We ran r2SCAN on Ba₃H₅I in Cmcm, #63 and found that its distance to the convex hull is 11 meV/atom, its cohesive energy per atom is 3.02 eV atom⁻¹, its density is 4.57 g/cm³ and its SOC-corrected formation energy is -0.903 eV atom⁻¹.

We ran r2SCAN+rVV10 on BeI₄Zn in I222, #23 and found that its distance to the convex hull is 26 meV/atom, its cohesive energy per atom is 2.53 eV atom⁻¹, its density is 4.47 g/cm³ and its SOC-corrected formation energy is -0.617 eV atom⁻¹.

When AsLiS₃Sr in P2₁/c, #14 is calculated with r2SCAN, the distance to the convex hull is 0.0 meV/atom, the cohesive energy per atom is 3.82 eV atom⁻¹ and the density is 3.11 g/cm³.

When CuF₅K in Immm, #71 is calculated with r2SCAN, the distance to the convex hull is 20 meV/atom, the cohesive energy per atom is 3.18 eV atom⁻¹ and the density is 3.37 g/cm³.

We ran r2SCAN on GaMnNa₂S₄ in I4̄, #82 and found that its distance to the convex hull is 60 meV/atom, its cohesive energy per atom is 3.59 eV atom⁻¹ and its density is 2.87 g/cm³.

When Cl₂La₂MgN₂ in I4/mmm, #139 is calculated with r2SCAN, the distance to the convex hull is 45 meV/atom, the cohesive energy per atom is 5.03 eV atom⁻¹ and the density is 5.10 g/cm³.

We ran r2SCAN+rVV10 on Cl₆Cs₅Tl in C2/m, #12 and found that its distance to the convex hull is 44 meV/atom, its cohesive energy per atom is 3.29 eV atom⁻¹, its density is 3.77 g/cm³ and its SOC-corrected formation energy is -2.094 eV atom⁻¹.

When O₄RaSr in C2/m, #12 is calculated with r2SCAN, the distance to the convex hull is 59 meV/atom, the cohesive energy per atom is 4.41 eV atom⁻¹, the density is 6.17 g/cm³ and the SOC-corrected formation energy is -1.972 eV atom⁻¹.

When Na3Pm2TmSe6 in C2/m is calculated with r2SCAN+rVV10 (remark: 4f levels left out), the distance to the convex hull is 4 meV/atom and the density is 5.38 g/cm³.

When AcCeSe₄Tl₂ in P2/m, #10 is calculated with r2SCAN+rVV10, the distance to the convex hull is 21 meV/atom, the cohesive energy per atom is 4.56 eV atom⁻¹, the density is 6.99 g/cm³ and the SOC-corrected formation energy is -1.563 eV atom⁻¹.

We ran r2SCAN on BaN₂Sn in I4̄2d, #122 and found that its distance to the convex hull is 82 meV/atom, its cohesive energy per atom is 4.16 eV atom⁻¹, its density is 6.36 g/cm³ and its SOC-corrected formation energy is -0.435 eV atom⁻¹.

We ran r2SCAN+rVV10 on In₂Se₃Sn in P2₁/m, #11 and found that its distance to the convex hull is 121 meV/atom, its cohesive energy per atom is 3.28 eV atom⁻¹, its density is 5.66 g/cm³ and its SOC-corrected formation energy is -0.470 eV atom⁻¹.